r²SCAN run on AsCTi3 in No. 63 finished: net magnetization = 0.0 Bohr magnetons per atom